{"formula": "LiY2AuO2Te2", "sg": "P-4m2, No. 115", "case": "+2.4% uniaxial strain along [100]", "xc": "HISS", "softest optical mode frequency at q = 0 (negative if unstable) [cm^-1]": 30.90}
{"formula": "cadmium selenide", "sg": "P42/mnm, No. 136", "case": "+4.5% biaxial strain in the (100) plane, other dimensions held", "xc": "PBEsol", "calculated E_gap [eV]": 0.42, "experimental value": "unstrained CdSe (phase not stated): band gap 1.74 eV (direct, approximate)"}
{"formula": "PtSeS on PtSTe", "xc": "HSE06 with r2SCAN's spin-orbit shift", "calculated bandgap of PtSTe [eV]": 1.230, "calculated bandgap of PtSeS [eV]": 2.111}
{"formula": "chalcopyrite CdGeAs2", "sg": "I-42d", "case": "at 600 K", "xc": "r2SCAN+rVV10", "cubic anharmonic force as a percentage of the harmonic force at classical thermal displacements": 26, "four-phonon scattering as a percentage of all scattering of heat-carrying phonons": 25, "percent of lattice heat conduction due to interband phonon tunneling": 5}
{"formula": "ordered inverse spinel zinc orthostannate", "sg": "P4122, No. 91", "case": "Cl_O defect, site 8d at 0.01 0.26 0.76, in the growth that favours it most", "xc": "r2SCAN with HSE06 band edges", "charge-state +1 formation energy (EF at the VB maximum) [eV]": -1.51, "charge-state 0 formation energy (EF at the VB maximum) [eV]": 1.72}
{"formula": "Ti2CuSn", "sg": "P4/mmm, No. 123", "xc": "r²SCAN", "volume-normalized absorption cross section of a small nanosphere in water (400–700 nm) [μm²/μm³]": 16, "volume-normalized absorption cross section of a small nanosphere in water (700–1350 nm) [μm²/μm³]": 5.3}
{"formula": "rocksalt lanthanum arsenide", "xc": "HSE06 + SOC", "intrinsic thermopower at 300 K [uV/K]": -34, "intrinsic thermopower at 600 K [uV/K]": -45, "intrinsic thermopower at 900 K [uV/K]": -45}
{"formula": "Ta2NbSe6H3", "sg": "Cm, No. 8", "xc": "HISS", "remark": "doubtful: it includes the strain energy of another functional's geometry", "enthalpy of mixing ΔH_mix from the R3m end members TaSe2H and NbSe2H [meV per atom]": -0.498}
{"formula": "CoMn", "sg": "Pm-3m", "xc": "HSE12", "calculated E_gap [eV]": 0.00}
{"formula": "Zr2AlN", "sg": "R-3m, No. 166", "xc": "r²SCAN", "E_form [eV per atom]": -1.15}
{"formula": "Aurivillius-phase strontium bismuth niobate", "sg": "Cmc21, No. 36", "xc": "r²SCAN", "upper limit of the phonon spectrum [cm^-1]": 885, "average phonon frequency [cm^-1]": 315, "Debye temperature from the mean lattice vibrational frequency [K]": 604, "largest phonon DOS gap [cm^-1]": 0, "phonon zero-point energy EZP [meV per atom]": 58.5, "specific heat capacity at constant volume cV (T = 298 K) [J/g·K]": 0.336}
{"formula": "Zn6S4SeTe", "sg": "P3m1, No. 156", "xc": "PET-OMat-S (machine-learned potential)", "softest optical mode frequency at q = 0 (negative if unstable) [cm^-1]": 32.76, "average lattice thermal conductivity at 300 K [W/mK]": 7.053, "in-plane (⊥ c) lattice thermal conductivity at 300 K [W/mK]": 8.023, "κL along the c axis at 300 K [W/mK]": 5.114, "directionally averaged lattice thermal conductivity at 300 K without isotope scattering [W/mK]": 7.303}
{"formula": "C11b Cr2Al", "sg": "I4/mmm, No. 139", "case": "+2% uniaxial strain along [100]", "xc": "LDA", "softest optical mode frequency at q = 0 (negative if unstable) [cm^-1]": 228.8}
{"formula": "ZrCuSi", "sg": "Pnma", "xc": "r²SCAN", "average vibrational frequency of the zirconium atoms [cm^-1]": 174, "average vibrational frequency of the copper atoms [cm^-1]": 168, "average vibrational frequency of the silicon atoms [cm^-1]": 310}
{"formula": "Cd2TeS", "sg": "R3m, No. 160", "xc": "HSE06", "calculated lowest direct bandgap [eV]": 0.88}
{"formula": "RbK3Os2O6", "sg": "P-3, No. 147", "xc": "r²SCAN", "electron effective mass for density of states calculations [m0]": 36, "300 K effective density of conduction-band states NC [cm^-3]": 5.4e+21, "energy distance to the next-lowest conduction band with the same spin orientation [eV]": 0.00, "mh* (DOS) [m0]": 43, "VB effective density of states at 300 K [cm^-3]": 7.1e+21, "separation of the two highest valence bands in the VBM spin channel [eV]": 0.00}
{"formula": "RbNp(AsO4)2", "sg": "R-3, No. 148", "xc": "r2SCAN shifted to the HSE06 gap", "absorption threshold for vertical transitions at α = 1 μm⁻¹ [eV]": 3.30, "calculated energy difference ΔE (absorption onset minus band gap) [eV]": 0.03, "absorption threshold for vertical transitions at α = 10 μm⁻¹ [eV]": 4.49, "direct contribution to the absorption coefficient at 589 nm [per μm]": 0.00, "ideal PCE at 0.5 μm absorber thickness (direct transitions only) [%]": 1.2}
{"formula": "KY3F10", "sg": "Fm-3m, No. 225", "case": "Hf_Y defect", "xc": "r2SCAN with HSE06 band edges", "PL FWHM (300 K, hole capture, initial charge 0) [eV]": 0.78}
{"formula": "Ti4RhCu", "sg": "P4/mmm", "xc": "r²SCAN", "color coordinate L*": 83, "CIELAB a*": -5, "b* value": 6, "colour coordinate C* (CIELAB)": 8}
{"formula": "VMoAs2", "sg": "Pmc21, No. 26", "xc": "r²SCAN", "remark": "metallic, and in good metals electrons carry most of the heat", "ratio of bulk modulus to shear modulus": 1.41, "longitudinal sound velocity [km s⁻¹]": 5.74, "transverse wave speed cT [km s⁻¹]": 3.47, "average elastic wave velocity vm [km s⁻¹]": 3.83, "Debye characteristic temperature [K]": 453, "minimum phonon thermal conductivity [W/mK]": 1.1}
{"formula": "CeU4CN4", "sg": "R-3m, No. 166", "xc": "r²SCAN", "total magnetic moment per atom [Bohr magnetons per atom]": 0.00}
{"formula": "chromium(II) chloride", "sg": "Pnnm, No. 58", "xc": "r2SCAN+U", "separation of the two highest valence bands in the VBM spin channel [eV]": 0.08}
{"formula": "PtRu8", "sg": "I4/mmm, No. 139", "xc": "PET-OMat-S (machine-learned potential)", "E_form [eV per atom]": 0.07}
{"formula": "KNaIn2Br4", "sg": "P2/m, No. 10", "xc": "BLYP", "direction-averaged optical dielectric constant": 3.766, "orientationally averaged refractive index in the long-wavelength limit": 1.941}
{"formula": "elpasolite-type (NH4)2NaFeF6", "xc": "r2SCAN+U", "average volume per atom [Å^3/atom]": 8.6}
{"formula": "HfTi2O", "sg": "Cmmm, No. 65", "xc": "PBEsol + SOC", "plasma energy ħω_p along a [eV]": 4.1, "b-axis plasma energy [eV]": 3.5, "plasma frequency ωp along c [eV]": 3.1}
{"formula": "Nb2NiTe5", "sg": "Cmcm, No. 63", "xc": "HSE06", "calculated electronic band gap Eg with SOC included [eV]": 0.00}
{"formula": "HfTi3Se8", "sg": "C2/m, No. 12", "case": "at 2 GPa", "xc": "vdW-DF2", "density of states N(E) averaged over approximately EF ± 0.4 eV [states/eV per atom]": 0.293}
{"formula": "TlAgHgBr4", "sg": "P21/m", "xc": "r2SCAN+rVV10", "calculated E_gap [eV]": 2.04}
{"formula": "BaSr2CrO5", "sg": "I4/mcm, No. 140", "xc": "HSE06", "calculated lowest direct bandgap [eV]": 3.35}
{"formula": "Ti3Co2", "sg": "P4/mmm", "xc": "r2SCAN + SOC", "magnetization due to electron spin [T]": 0.27}
{"formula": "Sr5Ag5Zn2", "sg": "C2/m, No. 12", "xc": "r²SCAN", "strontium 4d density of states at the Fermi energy per eV per strontium atom": 0.68, "silver 4d density of states at the Fermi energy per eV per silver atom": 0.028, "zinc 3d density of states at the Fermi energy per eV per zinc atom": 0.005}